Computed values

At the PET-OMAD-S (machine-learned potential) level, Ga2N2Sc3Ta3 (Amm2) shows a volume of the conventional unit cell (Z = 2) of 301.2 Å³ and a volume per atom of 15.06 Å³.
According to PET-OMat-S (machine-learned potential), P2Ti2YZr (I4mm) has a volume of the conventional unit cell of 211.9 Å³ and a number of atoms in the cell of 12.
At the DFT (PBEsol) level, GeNbTa (P3m1) shows a volume of the conventional unit cell (Z = 1) of 54.02 Å³.
According to N12, URhGa (P-62m) has a volume of the conventional unit cell (9 atoms) of 163.6 Å³ and a volume per atom of 18.18 Å³.